r²SCAN+U predicts that CrAsO₄ [Cmcm] has an energy above the convex hull of 21 meV per atom and a D_calc of 4.75 g/cm3.
r²SCAN+rVV10 gives BaYAgTe₂Se [Cmcm] an energy above the convex hull of 8 meV per atom, a cohesive energy of 4.51 eV per atom, a D_calc of 6.16 g/cm3 and a formation energy per atom including spin-orbit coupling of -1.601 eV per atom.